rhombohedral Y$_{2}$Ti$_{2}$Si$_{3}$ (R$\bar{3}$m, no. 166)
functional: r2SCAN
highest magnetic moment on any atom: 0.91 μ_B
volume magnetization μ$_{0M}$: 0.21 T
Fermi-level spin polarization magnitude: 3 %
ferromagnetic stabilization energy relative to the lowest competing magnetic order: 12 meV per magnetic atom

rhombohedral Ta$_{2}$Fe$_{3}$Ga (R$\bar{3}$m, no. 166)
functional: r2SCAN
highest magnetic moment on any atom: 2.29 μ_B
volume magnetization μ$_{0M}$: 0.00 T
Fermi-level spin polarization magnitude: 0.00 %
ferromagnetic stabilization energy relative to the lowest competing magnetic order: -29 meV per magnetic atom

triclinic ZnFeAl$_{2}$Te$_{6}$ (P1, no. 1)
functional: r²SCAN+rVV10
highest magnetic moment on any atom: 3.29 μ_B
volume magnetization μ$_{0M}$: 0.00 T
Fermi-level spin polarization magnitude: 0.00 %
ferromagnetic stabilization energy relative to the lowest competing magnetic order: -67 meV per magnetic atom

GdYH2O2 (Pmc21)
functional: r2SCAN
highest magnetic moment on any atom: 6.85 μ_B
volume magnetization μ$_{0M}$: 0.00 T
ferromagnetic stabilization energy relative to the lowest competing magnetic order: -3 meV per magnetic atom